DFT results

Formula & Symmetry & System & Method & Result \\
\hline
tetragonal LaMoO$_{4}$ & #88 & - & r²SCAN+U shifted to the HSE06 gap & theoretical energy difference ΔE (absorption onset minus band gap) 0.14 eV; threshold energy for direct absorption of 10 per micrometer 4.48 eV; direct optical absorption coefficient α at λ = 589 nm 2.5 per μm; theoretical maximum power conversion efficiency of a 0.5 μm thick solar cell from direct absorption 18.2 % \\
orthorhombic BaIrIn$_{2}$ & #63 & 2 GPa & WC & theoretical band gap 0.0 eV \\
orthorhombic Sc$_{6}$InGa$_{5}$ & #71 & - & r2SCAN & reflectance at 450 nm 57 %; reflectance at 550 nm 58 %; reflectance at 633 nm 59 %; reflectance at 650 nm 59 % \\
orthorhombic FeAl$_{2}$TeO$_{8}$ & #65 & at 600 kelvin & r²SCAN+U & median free path of the heat carriers 26 nm; median group speed of heat-conducting phonon modes 4.5 km s⁻¹; median phonon scattering time for heat-carrying modes 5.3 ps \\